DFT results

At the PW91 level, GeO2 (C2/c) shows a volume of the conventional unit cell of 401.9 Å³, a number of formula units Z of 8 and a volume per atom of 16.74 Å³.
At the PET-OMat-S (machine-learned potential) level, FeCoPtNi (Pmm2) shows a volume of the conventional unit cell of 49.60 Å³, a number of atoms in the cell of 4 and a volume per atom of 12.40 Å³.
According to optB88-vdW, Lu2SiSe (R-3m) has a volume of the conventional unit cell (hexagonal axes, 12 atoms) of 277.1 Å³ and a volume per atom of 23.09 Å³.
According to BEEF-vdW, EuCa2Sn4 (Immm) has a volume of the conventional unit cell (Z = 2) of 450.4 Å³.
According to GGA-PBEsol, Li2InPb (Fm-3m) has a volume of the conventional unit cell of 322.1 Å³ and a number of formula units Z of 4.
According to GGA-PBEsol, Na2CuF4 (P21/c) has a volume of the conventional unit cell (14 atoms) of 171.9 Å³ and a volume per atom of 12.28 Å³.
According to r2SCAN+D4, MgAsO3 (R-3) has a volume of the conventional unit cell (hexagonal axes, 30 atoms) of 313.1 Å³.
According to r2SCAN+rVV10, Rb7BiO2 (Cmmm) has a volume of the conventional unit cell (20 atoms) of 713.8 Å³.
According to GGA-PBEsol, Sc3In2GaN6 (C2/m) has a volume of the conventional unit cell of 272.2 Å³ and a number of atoms in the cell of 24.
According to r²SCAN, LaBiO4 (P21/c) has a volume of the conventional unit cell (12 atoms) of 176.0 Å³.
According to r²SCAN, BaNb2O6 (P4/mmm) has a volume of the conventional unit cell (9 atoms) of 127.7 Å³ and a volume per atom of 14.19 Å³.
At the GGA-PBEsol level, RuCo6 (C2/m) shows a volume of the conventional unit cell (Z = 2) of 150.5 Å³ and a volume per atom of 10.75 Å³.
According to PBEsol+D3(BJ), Mg2SeS (P-4m2) has a volume of the conventional unit cell (4 atoms) of 94.22 Å³.
According to r²SCAN, C40 TaGe2 has a volume of the conventional unit cell of 144.3 Å³ and a number of formula units Z of 3.
At the LDA level, NbFeSb (F-43m) shows a volume of the conventional unit cell of 199.9 Å³, a number of atoms in the cell of 12 and a volume per atom of 16.66 Å³.
At the LDA level, Cd3Sn3S4Se2 (P3m1) shows a volume of the conventional unit cell (Z = 1) of 263.0 Å³.
At the r2SCAN+D3(BJ) level, Ti4S6TeSe (P1) shows a volume of the conventional unit cell of 247.5 Å³ and a number of formula units Z of 1.
According to GGA-PBE, Ta3Ru2IrB3 (Pmma) has a volume of the conventional unit cell of 223.2 Å³ and a number of atoms in the cell of 18.
According to r2SCAN+U, Li2MnB5O10 (P21/c) has a volume of the conventional unit cell of 725.8 Å³ and a number of formula units Z of 4.
At the r²SCAN level, Mn4FeSb5 (P63/mmc) shows a volume of the conventional unit cell of 423.8 Å³, a number of atoms in the cell of 20 and a volume per atom of 21.19 Å³.
At the HSE level, Pb3Ga4O6(AsO4)2 (P321) shows a volume of the conventional unit cell of 322.2 Å³ and a number of atoms in the cell of 23.
At the GGA-PBEsol level, InScMn2O6 (P-3m1) shows a volume of the conventional unit cell of 111.9 Å³ and a number of formula units Z of 1.
According to GGA-PBEsol, Ti6Co4Si3Ge3 (Amm2) has a volume of the conventional unit cell (32 atoms) of 437.8 Å³ and a volume per atom of 13.68 Å³.
According to GGA-PBEsol, In3P2As (P63mc) has a volume of the conventional unit cell (Z = 2) of 315.3 Å³ and a volume per atom of 26.27 Å³.
According to LDA, LaTaO4 (P-4m2) has a volume of the conventional unit cell of 71.96 Å³ and a number of atoms in the cell of 6.
According to GGA-PBEsol, In3BN4 (P-6m2) has a volume of the conventional unit cell (Z = 1) of 106.6 Å³.
According to BLYP, LaOs2Al2B (P4/mmm) has a volume of the conventional unit cell (6 atoms) of 105.9 Å³.
At the r2SCAN+rVV10 level, Li2MnN2 (I-4) shows a volume of the conventional unit cell (20 atoms) of 200.6 Å³.
At the r2SCAN+rVV10 level, Sc5Sb4S (I4/mmm) shows a volume of the conventional unit cell of 474.2 Å³ and a number of atoms in the cell of 20.
According to r²SCAN, B1 NaI has a volume of the conventional unit cell (8 atoms) of 269.8 Å³.
According to r²SCAN, HfAuGa (P-6m2) has a volume of the conventional unit cell (6 atoms) of 108.7 Å³.
At the HSE level, AgZn2InS4 (Pmn21) shows a volume of the conventional unit cell of 355.7 Å³ and a number of atoms in the cell of 16.